r2SCAN+rVV10 gives PbMnF6 (R-3m, no. 166) (remark: other calculations of this phase find no net moment) a magnetic moment per formula unit of 3.00 μB.